DFT-r2SCAN predicts that Mg6Zn2TeSe2S5 (No. 115) has an epitaxial strain on GaAs(001) (best simple symmetry-preserving lattice match) of 2.1 %.